Computed values

Crystal & Symmetry & Theory & Result \\
\hline
ScTi₃S₆ & Cmc2₁ & DFT (r2SCAN) & unit cell volume (40 atoms) 762.0 Å³; volume per atom 19.05 Å³ \\
Mn₆NiZnSn & Cm & DFT (r2SCAN) & unit cell volume 262.8 Å³; number of formula units Z 2 \\
CoMo₃ & Immm & DFT (r2SCAN) & unit cell volume 117.5 Å³; number of formula units Z 2; volume per atom 14.69 Å³ \\
In₂Al₂PSb₃ & P4̄m2 & PET-OMat-S (machine-learned potential) & unit cell volume 245.7 Å³; number of formula units Z 1; volume per atom 30.72 Å³ \\
MgNiSi₂O₆ & C2/c & r²SCAN+U & unit cell volume (Z = 4) 401.6 Å³ \\
Lu₂Zr₂O₇ & C2/m & DFT (r2SCAN) & unit cell volume 346.7 Å³; number of formula units Z 2 \\
Na₂ZrSiO₅ & P4/nmm & DFT (r2SCAN) & unit cell volume 227.0 Å³; number of atoms in the cell 18 \\
Pt3Sn4 & C2/m & DFT (r2SCAN) & unit cell volume 292.5 Å³; number of formula units Z 2; volume per atom 20.89 Å³ \\
Rh5Sb3 & Cmmm & DFT (PBEsol) & unit cell volume (Z = 2) 257.5 Å³ \\
GeSnO4 & Cmmm & DFT (PBEsol) & unit cell volume 129.3 Å³; number of formula units Z 2 \\
rock-salt RbCl & Fm-3m & DFT (PBE) & unit cell volume 300.5 Å³; number of atoms in the cell 8 \\
Bi₂OS₂ & P4/nmm & rVV10 & unit cell volume (Z = 2) 227.6 Å³; volume per atom 22.76 Å³ \\
magnesium metastannate & R32 & PET-OMat-S (machine-learned potential) & unit cell volume (hexagonal axes) 351.1 Å³; number of formula units Z 6 \\
Cr₇Ni & Im3̄m & PET-OMat-S (machine-learned potential) & unit cell volume (Z = 2) 183.7 Å³; volume per atom 11.48 Å³ \\
Ti2N2O & Cmc21 & DFT (PBE) & unit cell volume (20 atoms) 333.3 Å³ \\
Ca₄Se₃S & Pm3̄m & DFT (PBE) & unit cell volume 207.7 Å³; number of formula units Z 1 \\
NaBiNiWO6 & Pc & r²SCANh & unit cell volume 237.6 Å³; number of formula units Z 2; volume per atom 11.88 Å³ \\
ZrNbW & Imma & DFT (r2SCAN) & unit cell volume (12 atoms) 231.4 Å³; volume per atom 19.28 Å³ \\
La₄Ag₃ & I4/mmm & DFT (r2SCAN) & unit cell volume 415.2 Å³; number of atoms in the cell 14 \\
Y2NiSn3 & Cm & DFT (r2SCAN) & unit cell volume 278.6 Å³; number of atoms in the cell 12 \\
WSnO₄ & P4/mmm & DFT (PBE) & unit cell volume (Z = 1) 64.96 Å³ \\
Sr₂H₂BrI & P4mm & DFT (PBEsol) & unit cell volume 137.7 Å³; number of formula units Z 1 \\
AuBi₂ & P6/mmm & DFT (PBE) & unit cell volume (Z = 1) 83.62 Å³; volume per atom 27.87 Å³ \\
CdHgZn₆Te₈ & P3m1 & DFT (PBEsol) & unit cell volume 470.9 Å³; number of atoms in the cell 16; volume per atom 29.43 Å³ \\
BaCu₂O₂ & I4₁/amd & CHGNet 0.3.0 (machine-learned potential) & unit cell volume 337.0 Å³; number of atoms in the cell 20; volume per atom 16.85 Å³ \\
CdHgTe₂ & P3m1 & PW91 & unit cell volume 146.1 Å³; number of formula units Z 1 \\
RuCoSi₄ & R3̄m & DFT (PBEsol) & unit cell volume (hexagonal axes) 245.0 Å³; number of atoms in the cell 18 \\
Pt₂Ni₃Al₅ & C2/m & hybrid DFT (HSE06) & unit cell volume 257.7 Å³; number of atoms in the cell 20; volume per atom 12.88 Å³ \\
AuBGeS4 & I-4 & DFT (r2SCAN) & unit cell volume (Z = 2) 274.5 Å³; volume per atom 19.61 Å³ \\
Rb2In7Bi & P-4m2 & r²SCAN+rVV10 & unit cell volume 315.3 Å³; number of atoms in the cell 10; volume per atom 31.53 Å³ \\
α-quartz silicon dioxide & - & Tersoff (force field) & unit cell volume 123.6 Å³; number of formula units Z 3; volume per atom 13.74 Å³ \\
rock salt hafnium mononitride & Fm3̄m & LAK & unit cell volume 93.94 Å³; number of atoms in the cell 8; volume per atom 11.74 Å³ \\